Simulation summary

GGA-PBEsol run on WTlO4 (Cmmm, #65) finished: cell volume V = 164.5 Å³, number of formula units Z = 2
r²SCAN run on Na3Mg2NbO6 (Fddd, #70) finished: cell volume V (Z = 8) = 1034 Å³, volume per atom = 10.77 Å³
r²SCAN run on Sn4Ge2PbSi (Pm, #6) finished: unit cell volume (Z = 1) = 245.0 Å³, volume per atom = 30.62 Å³
MACE-MPA-0+D3(BJ) (machine-learned potential) run on NbCl3Br (C2/m, #12) finished: cell volume V (Z = 4) = 538.9 Å³, volume per atom = 26.95 Å³